DFT results

PBE run on Ga4AlAs4Sb [Imm2, orthorhombic] finished: unit cell volume = 497.5 Å³, number of atoms in the cell = 20
PBE+D4 run on AuGaSeTe [P4/mmm] finished: unit cell volume = 88.04 Å³, number of atoms in the cell = 4